| Crystal | Space group | System | Method | Relative increase in electron-phonon resistivity with temperature at room temperature in r²SCAN (spin-orbit correction included, if any) [% per K] |
|---|---|---|---|---|
| TiWC2 | P63/mmc | spin-orbit: if heavy | Ziman's formula (on r2SCAN's electron-phonon coupling, with PBEsol's spin-orbit correction) | 0.489 |